r²SCAN+rVV10 and r²SCAN predicts that monoclinic InGaTe₃ (indium gallium telluride) in Cc, no. 9 has an elastic constant (C11) of 53.2 GPa, an elastic constant (C12) of 16.7 GPa, an elastic constant (C13) of 16.0 GPa, an elastic constant (C22) of 48.3 GPa, an elastic constant (C23) of 9.6 GPa and an elastic constant (C33) of 65.8 GPa.